First-principles data

YNi4Ga6 (P-6m2, No. 187)
functional: r2SCAN
crystal density: 7.74 g/cm^3
decomposition energy (negative if stable): 59 meV atom⁻¹
E_coh: 4.08 eV per atom
density of states at the Fermi level: 0.45 per eV per atom

LaIn2GaN4 (I-42m, No. 121)
functional: r2SCAN
crystal density: 6.56 g/cm^3
decomposition energy (negative if stable): 104 meV atom⁻¹
E_coh: 4.33 eV per atom

amorphous Zr48La26Si14Ti12 oxide
functional: r²SCAN+rVV10
remark: a learned potential made the glass
volumetric mass density: 5.17 g/cm^3

BiInO3 (P2/m, No. 10)
functional: PBEsol
crystal density: 6.600 g/cm^3
mean distance to the closest neighbouring atom: 2.049 Å
a: 6.284 Å
b-axis length: 3.507 Å
lattice parameter c: 8.616 Å
angle between the a and c axes of the conventional cell: 99.83 °

HgAlN3O6 (R3)
functional: HSE06
crystal density: 2.484 g/cm^3
mean distance to the closest neighbouring atom: 1.406 Å
a: 7.664 Å
lattice parameter c: 14.41 Å
mean Al-site bond distance (CN = 6): 2.194 Å

NaGaP (C2/m, No. 12)
functional: r2SCAN
crystal density: 3.21 g/cm^3
decomposition energy (negative if stable): -11 meV atom⁻¹
E_coh: 2.94 eV per atom

Y2AgIn2 (Cm, No. 8)
functional: r2SCAN
crystal density: 6.70 g/cm^3
decomposition energy (negative if stable): 12 meV atom⁻¹
E_coh: 3.73 eV per atom
density of states at the Fermi level: 0.48 per eV per atom

Ga31SbAs8P24 (R3m)
functional: r²SCANh
crystal density: 4.49 g/cm^3
decomposition energy (negative if stable): 42 meV atom⁻¹

Mg2PbSe2Te (Cmc2_1, No. 36)
functional: HSE06
crystal density: 4.723 g/cm^3
mean distance to the closest neighbouring atom: 2.678 Å
a: 14.36 Å
b-axis length: 7.822 Å
lattice parameter c: 6.780 Å
mean Pb-site bond distance (CN = 4): 3.083 Å

a-Sb49Ge14Se20Te17
functional: r²SCAN+rVV10
remark: a learned potential made the glass
mass per unit volume: 5.713 g/cm^3
Young's modulus: 26.988 GPa
CN_avg: 2.930
mean bond length: 2.763 Å
energy of formation ΔEf: 0.008 eV per atom

3R-AgScO2
functional: r2SCAN
crystal density: 5.57 g/cm^3
decomposition energy (negative if stable): -32 meV atom⁻¹
E_coh: 5.64 eV per atom

La4BeAl2SiO12 (I4/mmm, No. 139)
functional: HSE06
crystal density: 6.67 g/cm^3
decomposition energy (negative if stable): 113 meV atom⁻¹

amorphous Ge27S28Te24Se21
functional: r²SCAN+rVV10
remark: a learned potential made the glass
mass per unit volume: 4.065 g/cm^3
Young's modulus: 17.348 GPa
CN_avg: 2.567
mean bond length: 2.404 Å
energy of formation ΔEf: -0.156 eV per atom

SrCr3Ga5 (Pnma, No. 62)
functional: r2SCAN
crystal density: 5.93 g/cm^3
E_coh: 3.10 eV per atom
density of states at the Fermi level: 0.357 per eV per atom

diamond (C), treated as non-magnetic
functional: r2SCAN
crystal density: 3.54 g/cm^3
E_coh: 7.50 eV per atom
measured: C (diamond, Fd-3m): density = 3.52 g/cm³ (CVD), cohesive energy = 710 kJ/mol (approximate value)

Ag7PbCr8Zr8S32 (Fmm2)
functional: r2SCAN
crystal density: 4.45 g/cm^3
decomposition energy (negative if stable): 33 meV atom⁻¹
E_coh: 4.58 eV per atom
density of states at the Fermi level: 0.20 per eV per atom

YZrN2 (R-3m, No. 166)
functional: PBEsol
crystal density: 6.73 g/cm^3
decomposition energy (negative if stable): -11 meV atom⁻¹
density of states at the Fermi level: 0.23 per eV per atom

ZrGa2 (Cmmm)
functional: r2SCAN
crystal density: 7.21 g/cm^3
decomposition energy (negative if stable): 26 meV atom⁻¹
E_coh: 4.41 eV per atom
density of states at the Fermi level: 0.31 per eV per atom

Zr3TiO8 (Fmm2, No. 42)
functional: r2SCAN
crystal density: 5.62 g/cm^3
E_coh: 7.32 eV per atom

hcp Al (P6_3/mmc, No. 194)
functional: r2SCAN
crystal density: 2.80 g/cm^3
decomposition energy (negative if stable): 39 meV atom⁻¹
E_coh: 3.55 eV per atom
density of states at the Fermi level: 0.39 per eV per atom
measured: Al (Fm-3m): cohesive energy = 3.39 eV per atom (sublimation energy); Al (cubic, Fm-3m): density = 2.7 g/cm³ (293 K)

GeAs2O7 (P2_1, No. 4)
functional: r²SCAN+rVV10
crystal density: 4.31 g/cm^3
decomposition energy (negative if stable): 16 meV atom⁻¹
E_coh: 4.46 eV per atom

Sr4Cr3O10 (I4/mmm, No. 139)
functional: r2SCAN
crystal density: 5.50 g/cm^3
decomposition energy (negative if stable): 14 meV atom⁻¹
E_coh: 5.44 eV per atom
density of states at the Fermi level: 0.29 per eV per atom

CuAu2GeP2 (Pc)
functional: r²SCAN+rVV10
crystal density: 9.09 g/cm^3
decomposition energy (negative if stable): 90 meV atom⁻¹
E_coh: 3.87 eV per atom
density of states at the Fermi level: 0.19 per eV per atom

amorphous Hf76Al13La11 oxynitride with 34% N
functional: r²SCAN+rVV10
remark: a learned potential made the glass
mass per unit volume: 8.683 g/cm^3
Young's modulus: 141.162 GPa
average cation CN: 5.849
mean bond length: 2.152 Å
energy of formation ΔEf: -2.942 eV per atom